Within PET-MAD-S 1.6 (machine-learned potential), Pb$_{2}$CdS$_{2}$Se in P3m1 is found to have a conventional cell volume (6 atoms) of 151.9 Å³.
AgCrOF$_{5}$ in Cm was studied in r2SCAN meta-GGA, where its volume of the conventional unit cell (Z = 2) equals 202.4 Å³.